Calculated properties

PBEsol gives Cr2TiNbHf2N6 (C2) a cell volume V of 241.4 Å³, a number of atoms in the cell of 24 and a volume per atom of 10.06 Å³.

PBEsol predicts that ordered Si<sub>0.5</sub>Sn<sub>0.5</sub> (R3m, rhombohedral) has a cell volume V (hexagonal axes, 30 atoms) of 804.8 Å³.

PET-OMat-S (machine-learned potential) predicts that PdRuSi<sub>2</sub> (Pmn2<sub>1</sub>, orthorhombic) has a cell volume V (Z = 2) of 113.6 Å³.

Stillinger-Weber (force field) gives Cd2Zn2SeS3 (Fmm2) a cell volume V (32 atoms) of 736.2 Å³.